DFT results

Mg2SnSiAs4 (space group I-4) by r2SCAN and r2SCAN+rVV10 (remark: signs depend on the cell's orientation) => electro-optic tensor element r63 3.33 pm/V, electro-optic tensor element r41 3.20 pm/V, electro-optic tensor element r51 0.82 pm/V, electro-optic tensor element r13 0.72 pm/V
orthorhombic GeNF (space group Cmc2₁) by r2SCAN and r2SCAN+rVV10 (remark: signs depend on the cell's orientation) => electro-optic tensor element r13 2.54 pm/V, electro-optic tensor element r51 2.45 pm/V, electro-optic tensor element r33 1.88 pm/V, electro-optic tensor element r23 0.81 pm/V, electro-optic tensor element r42 -0.11 pm/V